Calculated properties

We ran HSE06 hybrid DFT on the potassium antimonide KSb (P2₁/c) and found that its theoretical band gap is 1.23 eV. Measurements on it find a band gap of 0.9 eV. We ran r2SCAN meta-GGA on the molybdenum chromium boride MoCrB₄ (P6̄m2) and found that its bulk modulus is 286 GPa. When ThCr2Si2-type As₂BaPd₂ is calculated with r2SCAN+rVV10, the density is 7.94 g/cm³, the energy above competing phases is 25 meV/atom, the cohesive energy is 4.29 eV/atom and the states at Fermi level is 0.42 per eV per atom. When B1 CaO is calculated with DFT-LDA, the theoretical band gap is 3.47 eV. Experiment gives CaO (Fm-3m) a band gap of 7.0 eV (NaCl type, approximate value). When AuSbTe (Pca2₁) is calculated with r2SCAN meta-GGA, the magnetic moment is 0.00 μB per atom. When the calcium beryllium arsenide CaBe₂As₂ (P3̄m1) is calculated with DFT (PBEsol), the electron effective mass is 0.39 electron masses. When the thallium telluride Tl₅Te₃ (I4/mcm) is calculated with HSE06 with spin-orbit coupling, the band gap by HSE06 with spin-orbit coupling is 0.00 eV and the topological band gap by HSE06 is 0.00 eV. We ran DFT (PBEsol) on ordered Hf₀.₅Zr₀.₂₅Ti₀.₂₅O₂ (Cm) (ε_[001] = +3%, uniaxial) and found that its lattice constant a is 10.93 Å, its lattice constant b is 3.928 Å, its lattice constant c is 8.083 Å, its density is 6.435 g/cm³, its mean distance to the nearest neighbour is 2.010 Å and its shortest distance from Ti to its first shell of neighbours is 1.949 Å. We ran r2SCAN+rVV10 on the strontium copper indium sulfide SrCuInS₃ (Cmcm) and found that its shear modulus is 24 GPa and its Young's modulus is 63 GPa. When the lanthanum copper selenide LaCuSe₂ (R3̄m) is calculated with DFT (PBEsol), the lowest optical phonon at the zone centre (negative if imaginary) is 50.46 cm⁻¹. We ran r2SCAN meta-GGA on half-Heusler NbRuSb and found that its density is 8.96 g/cm³ and its cohesive energy is 5.62 eV/atom. We ran r2SCAN+rVV10 on Ba3SrB8O16 (P2) and found that its density is 3.74 g/cm³, its energy above competing phases is 24 meV/atom and its cohesive energy is 6.66 eV/atom. When the calcium gold arsenide CaAuAs (F4̄3m) is calculated with HSE06 hybrid DFT, the theoretical band gap is 0.00 eV. When BaSmIr (Pnma) is calculated with r2SCAN meta-GGA, the density is 8.97 g/cm³ and the states at Fermi level is 0.58 per eV per atom. When O₆TeW (P2₁/c) (element: Te) is calculated with r2SCAN, harmonic, the root-mean-square displacement of Te along one axis at 298 K by r2SCAN is 0.051 Å. When tetragonal C₂Y is calculated with DFT (PBE), the density of states within about 0.2 eV of the Fermi level is 0.257 states/eV per atom and the mean Fermi velocity is 9.230 10⁵ m/s. When the strontium hafnium phosphide SrHfP₂ (R3̄m) is calculated with phonons alone in PBEsol, at 300 K, the mean free path of electrons at 300 K is 15.6 nm. When Ba (Im-3m) is calculated with DFT (PBEsol), the phonon-limited resistivity at 300 K is 30.3 μΩ cm. Measurements on Ba (Im-3m) find a resistivity of 36 μΩ cm (293 K, electrical conductivity). We ran r2SCAN+rVV10 on the thallium lanthanum bromide TlLaBr₆ (R3) and found that its formation energy is -1.36 eV per atom. When As₂Cs₂Si (Ibam) is calculated with r2SCAN, of the electrons alone, at long wavelengths, the birefringence is 0.523 and the refractive index is 2.367. When CrHfTaO6 (P42nm) is calculated with DFT (PBE), the largest atomic moment is 2.38 μB, the magnetisation is 0.00 T and the lead of parallel spins over the best other order is -3 meV per magnetic atom. We ran r2SCAN meta-GGA on the radium yttrium niobium oxide Ra₂YNbO₆ (Fm3̄m) and found that its density is 7.78 g/cm³, its energy above competing phases is -77 meV/atom and its cohesive energy is 6.38 eV/atom. We ran optB86b-vdW on the cesium palladium bromide Cs₃PdBr (Cmcm) and found that its magnetic moment is 0.00 μB per atom. We ran DFT (PBE) on the erbium nickel boride ErNi₂B₂ (C2/c) and found that its density is 8.31 g/cm³, its energy above competing phases is 152 meV/atom and its states at Fermi level is 0.42 per eV per atom.